| Crystal | Symmetry | Method | Result |
|---|---|---|---|
| orthorhombic K₂UBr₅ | Pnma, no. 62 | r²SCAN+U shifted to the HSE06 gap | refractive index na at 589 nm 1.86; refractive index for 589 nm light polarised parallel to the b-axis 1.87; index of refraction for c-polarized light (589 nm) 1.88 |
| hexagonal K₃Nb₃O₆(BO₃)₂ | P-62m, no. 189 | r²SCAN shifted to the HSE06 gap | n(E ⊥ c) at 589 nm 2.06; index of refraction for c-polarized light (589 nm) 2.12 |
| LaScGeO5 | C2/c | r²SCAN shifted to the HSE06 gap | n (λ = 589 nm, E at 7° to a) 1.88; refractive index at 589 nm for light polarized nearly perpendicular to the ab plane 1.94; refractive index for 589 nm light polarised parallel to the b-axis 1.97 |
| tetragonal Rb₄GaBr₅ | I4, no. 79 | r²SCAN+rVV10 shifted to the HSE06 gap | n(E ⊥ c) at 589 nm 1.77; index of refraction for c-polarized light (589 nm) 1.78 |
| rhombohedral K₂Ta₄O₁₁ | R-3c, no. 167 | r²SCAN shifted to the HSE06 gap | n(E ⊥ c) at 589 nm 2.14; index of refraction for c-polarized light (589 nm) 2.23 |
| tetragonal Rb₂KHg₂Cl₇ | I4/mmm, no. 139 | r²SCAN+rVV10 shifted to the HSE06 gap | n(E ⊥ c) at 589 nm 1.91; index of refraction for c-polarized light (589 nm) 1.90 |
| SrCaZnSbAs | Cmc21 | r²SCAN+rVV10 shifted to the HSE06 gap | refractive index na at 589 nm 3.61; refractive index for 589 nm light polarised parallel to the b-axis 3.59; index of refraction for c-polarized light (589 nm) 3.71 |
| triclinic NpSe₄Br₆ | P-1, no. 2 | r²SCAN+rVV10 shifted to the HSE06 gap | index of refraction at 589 nm for light polarized 23° from the c-axis 2.49; n (λ = 589 nm, E at 30° to a) 2.92; refractive index for 589 nm light polarised at an angle of 46° to the b-axis 3.31 |